- Pr3AsSe2 in Immm: Meep, on r²SCAN contrast of the mask's dense lines 96.1 %, mask's difference in best focus between two pitches 5.8 nm